Ag2GaAlO4 in P-3m1, (10-10) surface, ending in AgO2 over GaAl, from the bulk band edges by DFT-HSE06 => surface electron affinity 4.01 eV